At the r2SCAN level, KCuF₅ (space group Immm) shows a size of the Cu NMR quadrupolar coupling CQ of 22.9 MHz and a highest NQR transition frequency for Cu of 11.5 MHz.
According to HSE06+SOC, the Zn₀.₇₅Cd₀.₂₅S₀.₈₁₂₅Te₀.₁₈₇₅/Al₀.₈₇₅Ga₀.₁₂₅As₀.₉₃₇₅Sb₀.₀₆₂₅ heterojunction, strained to GaAs (110) (remark: this method failed a lab check: barrier for electrons) has a conduction band offset (Al₀.₈₇₅Ga₀.₁₂₅As₀.₉₃₇₅Sb₀.₀₆₂₅ relative to Zn₀.₇₅Cd₀.₂₅S₀.₈₁₂₅Te₀.₁₈₇₅) of 0.373 eV.
At the mBEEF level, a neutral germanium-site vacancy (V_Ge) in Nb₂Mn₃Ge (space group R3̄m) (supercell size: 24 atoms) (remark: doubtful) shows a net spin magnetisation per cell of 22.43 μ_B.
According to r²SCAN+U, Ti₁₅TaO₃₂ (space group P4̄m2) has an average net Bader charge per Ti atom of 2.40 e, an average net Bader charge per Ta atom of 3.04 e and an average net Bader charge per O atom of -1.22 e.